Calculated properties

We ran r2SCAN meta-GGA on Cu3Si in #221 and found that its rms displacement along one axis at 0 K (Cu) is 0.043 Å and its rms displacement along one axis at 0 K (Si) is 0.051 Å.
When AgO in P21/c is calculated with r2SCAN meta-GGA, the rms displacement along one axis at 0 K (Ag) is 0.042 Å and the rms displacement along one axis at 0 K (O) is 0.059 Å.
When B8 AlAs is calculated with r2SCAN meta-GGA, the rms displacement along one axis at 0 K (Al) is 0.057 Å and the rms displacement along one axis at 0 K (As) is 0.041 Å.
When Se2Ta in #187 is calculated with r2SCAN+rVV10, the rms displacement along one axis at 0 K (Ta) is 0.030 Å and the rms displacement along one axis at 0 K (Se) is 0.038 Å.
When AgBiF4 in #123 is calculated with r2SCAN meta-GGA, the rms displacement along one axis at 0 K (Ag) is 0.046 Å, the rms displacement along one axis at 0 K (Bi) is 0.034 Å and the rms displacement along one axis at 0 K (F) is 0.069 Å.
When Co4Ga5Mn in #123 is calculated with r2SCAN meta-GGA, the rms displacement along one axis at 0 K (Mn) is 0.043 Å, the rms displacement along one axis at 0 K (Co) is 0.041 Å and the rms displacement along one axis at 0 K (Ga) is 0.038 Å.
When laurite (RuS2) is calculated with r2SCAN meta-GGA, the rms displacement along one axis at 0 K (Ru) is 0.029 Å and the rms displacement along one axis at 0 K (S) is 0.041 Å.
We ran r2SCAN meta-GGA on Ba3Bi(BO3)3 in R-3 and found that its rms displacement along one axis at 0 K (Ba) is 0.038 Å, its rms displacement along one axis at 0 K (Bi) is 0.033 Å, its rms displacement along one axis at 0 K (B) is 0.056 Å and its rms displacement along one axis at 0 K (O) is 0.067 Å.
We ran r2SCAN meta-GGA on Ni3C in R-3c and found that its rms displacement along one axis at 0 K (Ni) is 0.042 Å and its rms displacement along one axis at 0 K (C) is 0.053 Å.
We ran r2SCAN meta-GGA on BaCuTe2O7 in Ama2 and found that its rms displacement along one axis at 0 K (Ba) is 0.037 Å, its rms displacement along one axis at 0 K (Cu) is 0.040 Å, its rms displacement along one axis at 0 K (Te) is 0.031 Å and its rms displacement along one axis at 0 K (O) is 0.057 Å.
We ran r2SCAN+U on Li2NiO3 in #12 and found that its rms displacement along one axis at 0 K (Li) is 0.083 Å, its rms displacement along one axis at 0 K (Ni) is 0.032 Å and its rms displacement along one axis at 0 K (O) is 0.051 Å.
We ran r2SCAN+rVV10 on AsGaSr in #62 and found that its rms displacement along one axis at 0 K (Sr) is 0.044 Å, its rms displacement along one axis at 0 K (Ga) is 0.046 Å and its rms displacement along one axis at 0 K (As) is 0.044 Å.
When ordered ZnSe0.75S0.25 in #215 is calculated with r2SCAN meta-GGA, the rms displacement along one axis at 0 K (Zn) is 0.048 Å, the rms displacement along one axis at 0 K (Se) is 0.041 Å and the rms displacement along one axis at 0 K (S) is 0.050 Å.
We ran r2SCAN+U on O3VZn in #62 and found that its rms displacement along one axis at 0 K (Zn) is 0.044 Å, its rms displacement along one axis at 0 K (V) is 0.038 Å and its rms displacement along one axis at 0 K (O) is 0.054 Å.
When CrP4 in #15 is calculated with r2SCAN meta-GGA, the rms displacement along one axis at 0 K (Cr) is 0.038 Å and the rms displacement along one axis at 0 K (P) is 0.044 Å.